DFT results

According to r2SCAN shifted to the HSE06 gap, AgMg2GaS4 (space group I-42m) has an absorption threshold for vertical transitions at α = 1 μm⁻¹ of 3.41 eV, a calculated excess of the optical onset over the energy gap of 0.14 eV, an absorption threshold for vertical transitions at α = 10 μm⁻¹ of 4.27 eV, a direct absorption coefficient at 589 nm of 0.00 per μm and an ideal solar cell efficiency for a 0.5 μm thick absorber with direct absorption only of 1.7 %. At the r2SCAN+rVV10 level, InGaAsP (space group R3m) shows a F_vib(50 K) of 35 meV atom⁻¹, a F_vib(100 K) of 30 meV atom⁻¹, a F_vib(200 K) of 12 meV atom⁻¹, a F_vib(298 K) of -18 meV atom⁻¹, a F_vib(600 K) of -149 meV atom⁻¹ and a F_vib(1000 K) of -382 meV atom⁻¹. According to r²SCAN, americium disilicide (AmSi2) (space group No. 141) has a density of states at the Fermi energy of 0.27 per eV per atom. At the HSE06 level, Cu3MoAsSe3 (space group No. 28) shows a calculated VBM–CBM gap of 1.22 eV. According to HSE06 + SOC, iridium(IV) sulfide (IrS2) (space group No. 62) has an undoped Seebeck coefficient at 900 K of 101 μV/K. At the r2SCAN + SOC level, conduction-band electrons in calcium pyroantimonate (Ca2Sb2O7) (space group No. 227) (remark: The undoped crystal's own electrons and holes change the coefficient by 10 μV/K or more up to 10¹⁸ per cm³ at 600 K and up to 10¹⁹ at 900 K, and the second set's often at heavier doping and lower temperature too. Those values hang on the gap, and on giving electrons and holes the same relaxation time. r2SCAN usually makes a gap too narrow. HSE06 gives these bands a gap of 1.44 eV) shows an absolute Seebeck coefficient S(T = 300 K) at doping level N = 1e+18 cm⁻³ of -336 μV/K, an absolute Seebeck coefficient S(T = 300 K) at doping level N = 1e+19 cm⁻³ of -154 μV/K and an absolute Seebeck coefficient S(T = 300 K) at doping level N = 1e+20 cm⁻³ of -43 μV/K. According to r²SCAN, Zn(AsF6)F (space group No. 74) has a rate of change of the band gap with pressure of -82.4 meV/GPa, a calculated change in band gap per unit volumetric strain of 0.74 eV, a calculated logarithmic volume derivative of the minimum direct bandgap of 0.74 eV and a modulus of hydrostatic compression of 9.0 GPa. According to r²SCAN, TiAgCu4 (space group No. 216) has a lowest zone-center optical phonon frequency (negative if imaginary) of 96.96 cm⁻¹. According to r²SCAN, dicobalt carbide (Co2C) (space group No. 58) has a maximum local spin magnetic moment μ_spin within a sphere of 0.69 μ_B. According to r²SCAN, YNiSi3 (space group I4mm) has a reflectance (λ = 450 nm) of 58 %, a reflectance (λ = 550 nm) of 57 %, a reflectance (λ = 633 nm) of 57 % and a reflectance (λ = 650 nm) of 57 %. According to GGA-PBEsol, Mo4N3 (space group No. 139) has a lowest zone-center optical phonon frequency (negative if imaginary) of -315.8 cm⁻¹. At the r²SCAN level, Zr2PtCu (space group P21/m) shows a mean atomic volume of 18.4 Å3/atom. At the r2SCAN + SOC level, Sc2Mn3Ru (space group No. 12) shows a MAE per unit volume of 0.59 MJ/m³, a magnetocrystalline anisotropy energy of 0.12 meV per magnetic atom, a μ₀H_K of 5.0 T, a hardness parameter κ of 2.90, an upper limit of the energy product of 18 kJ/m³ and a total spin magnetisation (μ₀M_spin) of 0.30 T. According to r²SCAN, DyFe4Si2 (space group Pnnm) has an electric field gradient Vzz at Si of 0.90 ×10²¹ V/m² and a Si quadrupolar asymmetry parameter ηQ of 0.64. At the r2SCAN+rVV10 level, C11H12Au2Cl8N2 (space group No. 46) shows a first-neighbor distance r(H–C) of 1.08 Å, a first-neighbor distance r(N–C) of 1.35 Å and a first-neighbor distance r(Au–Cl) of 2.29 Å. According to r2SCAN+U, Zn3Mn3(AsO4)4 (space group No. 14) has a ΔE_hull of 37 meV atom⁻¹ and a mass per unit volume of 4.56 g/cm3. At the GGA-PBEsol level, FrBa2F5 (space group No. 139) shows a mean atomic volume of 22.5 Å3/atom. At the r2SCAN+rVV10 level, C12H12BrP (space group No. 12) shows an electric field gradient Vzz at P of -2.80 ×10²¹ V/m², a P quadrupolar asymmetry parameter ηQ of 0.34, an electric field gradient Vzz at Br of -3.52 ×10²¹ V/m², a Br quadrupolar asymmetry parameter ηQ of 0.60, a magnitude of the Br quadrupole coupling constant of 26.3 MHz and a frequency of the uppermost Br NQR line of 13.9 MHz. According to HSE06 + SOC, conduction-band electrons in ordered Cu3Ta0.5Nb0.5S4 (space group No. 115) has an absolute Seebeck coefficient S(T = 300 K) at doping level N = 1e+18 cm⁻³ of -561 μV/K, an absolute Seebeck coefficient S(T = 300 K) at doping level N = 1e+19 cm⁻³ of -366 μV/K, an absolute Seebeck coefficient S(T = 300 K) at doping level N = 1e+20 cm⁻³ of -193 μV/K and an absolute Seebeck coefficient S(T = 300 K) at doping level N = 1e+21 cm⁻³ of -76 μV/K. At the AM05 level, LiNiBr4 (space group No. 82) shows a calculated VBM–CBM gap of 0.38 eV. According to r2SCAN + SOC, molybdenum diphosphide (MoP2) (space group No. 36) (remark: The undoped crystal's own electrons and holes change the coefficient by 10 μV/K or more up to 10²¹ per cm³ at 300 K, up to 10²¹ at 600 K and up to 10²¹ at 900 K, and the second set's often at heavier doping and lower temperature too. Those values, of which some even have their sign reversed, hang on the overlap, and on giving electrons and holes the same relaxation time. r2SCAN can close a real gap. HSE06 gives these bands no gap) has an intrinsic σ/τ along the a axis at 300 K of 86 ×10¹⁸ per Ω m s, an intrinsic σ/τ along the a axis at 600 K of 86 ×10¹⁸ per Ω m s, an intrinsic σ/τ along the a axis at 900 K of 87 ×10¹⁸ per Ω m s, an intrinsic σ/τ along b at 300 K of 66 ×10¹⁸ per Ω m s, an intrinsic σ/τ along b at 600 K of 67 ×10¹⁸ per Ω m s and an intrinsic σ/τ along b at 900 K of 69 ×10¹⁸ per Ω m s. At the r²SCAN level, BiInSn2S5 (space group Cmc21) (remark: signs depend on the cell's orientation) shows a frequency-doubling coefficient d31 of 85.2 pm/V, a frequency-doubling coefficient d33 of 81.8 pm/V and a frequency-doubling coefficient d32 of -4.27 pm/V. At the r²SCAN level, MgY2O4 (space group No. 227) shows a lowest zone-center optical phonon frequency (negative if imaginary) of 64.97 cm⁻¹, a one-third of the trace of the high-frequency dielectric tensor of 3.466, a n∞ (orientational average) of 1.862 and a birefringence Δn (ne − no) of 0.000. According to r2SCAN+rVV10 with HSE06 band edges, interstitial H in AgCd2AlTe4 (space group I-42m) has a charge-state transition level (+1/-1) referenced to the VBM of 0.93 eV and a charge-state transition level (+1/-1) under the CBM of 0.90 eV.